r2SCAN+rVV10 run on KLiSb2Se4 [Cmcm, No. 63] finished: d_NN(Li–Se) = 2.44 Å, d_NN(Sb–Se) = 2.85 Å, d_NN(K–Se) = 3.21 Å
DFT (r2SCAN) run on ordered Sr0.5Ca0.5Te [R-3m, No. 166] finished: atomic volume = 35.1 Å^3/atom
DFT (r2SCAN) run on yttrium gold silicide (YAu2Si2) [I4/mmm, No. 139], constrained to the YFe2Si2 lattice finished: wavenumber of the lowest-lying optical phonon at the Brillouin zone centre (negative if imaginary) = 101.0 cm^-1
r2SCAN with HSE06 band edges run on Mg2V2O7 [P-1], Eu on Mg's site, site 2i at 0.07 0.29 0.58 finished: number of unpaired spins in charge state +2 = 5, number of unpaired spins in charge state +1 = 6, number of unpaired spins in charge state 0 = 7
r2SCAN+rVV10 run on CsKHI3 [Cmcm, No. 63] finished: enthalpy of formation = -1.12 eV atom⁻¹
r2SCAN+rVV10 run on Y4SbPSe2 [P2/m, No. 10] finished: V_zz(Sb) = 1.32 ×10²¹ V/m², electric field gradient asymmetry η at the antimony nucleus = 0.03, unsigned quadrupole coupling constant (QCC) of Sb = 17.3 MHz, highest ν_NQR(Sb) = 5.20 MHz, V_zz(P) = 0.64 ×10²¹ V/m², electric field gradient asymmetry η at the phosphorus nucleus = 0.60
DD-r2SCANH with spin-orbit coupling run on inverse spinel Zn2SnO4 [Imma] finished: calculated bandgap = 3.87 eV
DFT (r2SCAN) run on barium bismuth oxide (Ba3BiO6) [P21/c, No. 14], (010)-oriented surface, O-terminated, with O and BaO beneath finished: work function φ = 5.33 eV
DFT-PBEsol run on La2RuZn3 intermetallic [R-3m, No. 166] finished: ρλ product along [001] = 12.80 10⁻¹⁶ Ω m²
DFT-PBEsol run on ZrGeO4 [Cmmm, No. 65], at p = 6 GPa finished: wavenumber of the lowest-lying optical phonon at the Brillouin zone centre (negative if imaginary) = 97.08 cm^-1
DFT-PBEsol run on titanium tantalum nitride (TiTa4N6) [P6322, No. 182] finished: atomic volume = 10.7 Å^3/atom
DFT (r2SCAN) run on Sr2PdAgAl4 intermetallic [Amm2, No. 38] finished: Drude plasma energy ħΩ_p = 4.35 eV, RMS Fermi velocity = 6.26 ×10⁵ m/s, ρλ = 17.4 ×10⁻¹⁶ Ω m², minimum plasma frequency = 3.71 eV, plasma frequency along the direction where it is highest = 4.74 eV, resistivity × MFP along the best axis = 15.6 ×10⁻¹⁶ Ω m²
MACE-MPA-0 (machine-learned potential) run on yttrium nickel indium germanide (Y2Ni3InGe4) [P-4m2, No. 115] finished: arithmetic mean of the Voigt and Reuss shear moduli = 42.17 GPa, Young's modulus E in the Hill approximation = 111.3 GPa, elastic modulus C11 = 152.5 GPa, elastic modulus C12 = 59.46 GPa, elastic modulus C13 = 82.15 GPa, elastic modulus C33 = 182.3 GPa
DFT (r2SCAN) run on MgO [Fm-3m], Al on Mg's site next to Sc on Mg's site finished: (2+/+) thermodynamic transition level above the valence band edge = 5.02 eV
DFT (r2SCAN) run on La3Pd2Zn4 intermetallic [C2/m, No. 12] finished: electronic density of states at the Fermi level N(E_F) = 0.68 per eV per atom
r2SCAN+U run on Tl2MgPu3O12 [P-1] finished: convex hull distance ΔE_hull = 200 meV atom⁻¹, density = 7.24 g cm⁻³